| formula | space group | system | measured | functional | remark | result |
|---|---|---|---|---|---|---|
| LaPrCr2O6 | Pmc21 | - | - | r2SCAN+rVV10 | - | calculated density 6.88 g/cc; energy relative to competing phases -1 meV/atom |
| VMn2Si6 | C222 | - | - | r2SCAN | - | calculated density 5.17 g/cc |
| Ag₈Hg₃Ge₄MoTe₈S₈ | P1, #1 | - | - | r2SCAN+rVV10 | - | calculated density 6.10 g/cc; energy relative to competing phases 141 meV/atom; cohesive energy 3.08 eV per atom; N(EF) 0.08 per eV per atom |
| amorphous W57Cu43 | - | - | - | r2SCAN | a learned potential made the glass | mass density (ρ) 15.239 g/cc; mean coordination 12.417; avg. bond length 2.737 Å; formation energy 0.416 eV per atom |
| CuAl₂PSe₂ | I4̄m2, #119 | - | - | r2SCAN | - | calculated density 3.994 g/cc; mean nearest-neighbour distance 2.389 Å; a-axis length 3.899 Å; lattice parameter c 16.77 Å; average distance from the Al site to its 4 nearest neighbors 2.395 Å |
| Y₂CTe | R3̄m, #166 | - | - | r2SCAN+rVV10 | - | calculated density 5.93 g/cc; cohesive energy 5.83 eV per atom; N(EF) 0.085 per eV per atom |
| Zr₅Fe₄Rh | P4/mmm, #123 | - | - | r2SCAN | - | calculated density 7.71 g/cc |
| SiO₂ | I4̄3m, #217 | - | SiO2 (amorphous): cohesive energy = 1851.5 kJ/mol (298 K, enthalpy of atomisation from thermochemical data); SiO2 (phase not stated): density = 2.65 g/cm³ (crystalline) | r2SCAN | - | calculated density 1.77 g/cc; energy relative to competing phases 16 meV/atom; cohesive energy 6.46 eV per atom |
| W₃O₅ | C2/m, #12 | - | - | r2SCAN | - | calculated density 10.01 g/cc; energy relative to competing phases 112 meV/atom; cohesive energy 6.62 eV per atom |
| CaWO₄ | Cmc2₁, #36 | no spin | CaWO4 (scheelite, I41/a): density = 6.1 g/cm³ (single crystal) | r2SCAN | - | calculated density 6.20 g/cc; cohesive energy 6.34 eV per atom |
| Ti₃WN₂ | Imm2, #44 | - | - | r2SCAN | - | calculated density 7.923 g/cc; mean nearest-neighbour distance 2.032 Å; a-axis length 4.101 Å; b 4.234 Å; lattice parameter c 8.582 Å; average distance from the W site to its 3 nearest neighbors 2.055 Å |
| CeMo₂Si₂C | P4/mmm, #123 | - | - | r2SCAN | - | calculated density 6.97 g/cc; energy relative to competing phases -63 meV/atom; cohesive energy 5.90 eV per atom; N(EF) 0.48 per eV per atom |
| BeAg₂HfS₄ | I4̄2m, #121 | - | - | r2SCAN | - | calculated density 5.215 g/cc; mean nearest-neighbour distance 2.276 Å; a-axis length 5.384 Å; lattice parameter c 11.68 Å; average distance from the Hf site to its 4 nearest neighbors 2.405 Å |
| Mg₂PbN | R3̄m, #166 | - | - | r2SCAN | - | calculated density 6.39 g/cc; energy relative to competing phases 50 meV/atom; cohesive energy 3.32 eV per atom; N(EF) 0.27 per eV per atom |
| V₂CN | P6₃/mmc, #194 | - | - | r2SCAN | - | calculated density 6.09 g/cc; energy relative to competing phases 123 meV/atom; cohesive energy 6.29 eV per atom; N(EF) 0.54 per eV per atom |
| Sr₂Mg(BO₃)₂ | R3̄m, #166 | - | - | r2SCAN | - | calculated density 4.25 g/cc |
| a-Fe₆₀Nb₆B₃₄ (at.%) | - | - | - | r2SCAN | a learned potential made the glass | mass density (ρ) 7.156 g/cc; formation energy -0.065 eV per atom |
| Mo₃O₄ | P6₃/m, #176 | - | - | r2SCAN | - | calculated density 6.69 g/cc; energy relative to competing phases 276 meV/atom; cohesive energy 5.57 eV per atom; N(EF) 0.17 per eV per atom |
| Fe₇Ni₁₆B₆ | F4̄3m, #216 | - | - | r2SCAN | - | calculated density 8.13 g/cc; cohesive energy 5.13 eV per atom; N(EF) 0.741 per eV per atom |
| Sc₅Te | P4/mmm, #123 | - | - | r2SCAN | - | calculated density 4.05 g/cc |
| Mg₂ZrN₂ | P3̄m1, #164 | - | - | optB86b-vdW | - | calculated density 4.09 g/cc; energy relative to competing phases 80 meV/atom; N(EF) 0.25 per eV per atom |
| non-crystalline ZnO-In₂O₃-SnO₂ (molar ratio 65.5:13:21.5) | - | - | - | r2SCAN+rVV10 | a learned potential made the glass | mass density (ρ) 6.28 g/cc |
| Hf2Co3Ru | R-3m | - | - | r2SCAN | - | calculated density 12.2 g/cc |
| SrTeF6 | P21/c | - | - | r2SCAN | - | calculated density 4.69 g/cc; energy relative to competing phases 1 meV/atom; cohesive energy 4.17 eV per atom |
| Cd₄S₂SeTe | P3m1, #156 | - | - | r2SCAN | - | calculated density 5.227 g/cc; mean nearest-neighbour distance 2.605 Å; a-axis length 4.325 Å; lattice parameter c 28.25 Å; average distance from the Cd site to its 4 nearest neighbors 2.653 Å |
| Ta₃Sb₄ | C2/m, #12 | - | - | r2SCAN+rVV10 | - | calculated density 11.32 g/cc; energy relative to competing phases 95 meV/atom; cohesive energy 5.29 eV per atom; N(EF) 0.28 per eV per atom |
| GePTe | Pnna | - | - | r2SCAN+rVV10 | - | calculated density 4.43 g/cc |
| C₁₃H₁₇BrO₃ | P2₁, #4 | - | - | r2SCAN+rVV10 | elastically unstable | calculated density 1.59 g/cc |
| NaCa₃Gd₄Ti₃Ta₄NbO₂₈ | P1, #1 | - | - | r2SCAN | - | calculated density 6.58 g/cc; energy relative to competing phases 17 meV/atom; cohesive energy 6.92 eV per atom |
| Sr3Sc4O9 | R3 | - | - | r2SCAN | - | calculated density 4.45 g/cc; energy relative to competing phases 39 meV/atom; cohesive energy 6.47 eV per atom |
| AuCuGaAl | Cmme, #67 | - | - | r2SCAN | - | calculated density 9.374 g/cc; mean nearest-neighbour distance 2.531 Å; a-axis length 5.066 Å; b 7.395 Å; lattice parameter c 6.756 Å; average distance from the Au site to its 14 nearest neighbors 2.994 Å |
| non-crystalline Ge₅Se₂₄S₇₁ (at.%) | - | - | - | r2SCAN+rVV10 | a learned potential made the glass | mass density (ρ) 2.65 g/cc |